| Formula | Symmetry | Case | Method | Result |
|---|---|---|---|---|
| La3MgZn8 | R3m, No. 160 | - | r²SCAN | partial DOS of La 5d states at E_F per eV and La atom 0.86; partial DOS of La 4f states at E_F per eV and La atom 0.11; partial DOS of Zn 3d states at E_F per eV and Zn atom 0.009 |
| rhombohedral Ni3Se2(10-11)/tetragonal MgSiAs2(001) stack | - | - | r2SCAN+rVV10 | shortest interatomic distance across the interface 2.25 Å; dipole potential step across the interface -0.69 eV |
| Ag2Ga2LaSr | P-3m1, No. 164 | +2.4% strain applied along the [11-20] axis | WC | density of states N(E) averaged over approximately E_F ± 0.2 eV 0.905 states/eV per atom |
| Cu2SeSiTe2(100) surface | Cmc21, No. 36 | 12.2 Å slab | HLE17 | surface electron affinity 5.06 eV |
| Co7Nb | Fm-3m, No. 225 | - | r²SCAN | avg. Bader vol. (Nb) 12.1 Å3; avg. Bader vol. (Co) 11.5 Å3 |
| CaCu3O12Ti4 | Im-3, No. 204 | - | r²SCAN | average Bader charge of Ca 1.60 e; average Bader charge of Cu 1.21 e; average Bader charge of Ti 2.35 e; average Bader charge of O -1.22 e |
| Cu2F9Ni | C2, No. 5 | - | r2SCAN+U | average Bader charge of Cu 1.83 e; average Bader charge of Ni 1.95 e; average Bader charge of F -0.62 e |
| CoInSc2 | P4/mmm, No. 123 | - | PBEsol | lowest ω_opt(Γ) (< 0 if imaginary) 104.0 cm-1 |
| Mg5VCl12 | C2/m | - | r2SCAN+U+rVV10 shifted to the HSE06 gap | direct absorption onset at α = 1 μm⁻¹ 5.66 eV; calculated blueshift of the absorption onset from the bandgap 0.92 eV; direct absorption onset at α = 10 μm⁻¹ 7.26 eV; α at 589 nm (direct transitions only) 0.00 per μm; photovoltaic efficiency limit of a 0.5 μm film from direct optical transitions 0.0 % |
| FrEuI3 | Cmcm | - | r2SCAN+rVV10 shifted to the HSE06 gap | refractive index at 589 nm for light polarized along a 1.88; n (E ∥ b, λ = 589 nm) 1.85; n_c(589 nm) 1.87 |
| BiLaRb2S3Te | Pm, No. 6 | - | LDA | E_form -1.33 eV atom⁻¹ |
| BaLa2O5Pt | P4/mbm, No. 127 | - | r²SCAN | K/G 2.49; longitudinal wave speed c_L 4.88 km s⁻¹; v_t 2.49 km s⁻¹; average speed of sound 2.79 km s⁻¹; Debye characteristic temperature 332 K; minimum phonon thermal conductivity 0.87 W/m-K |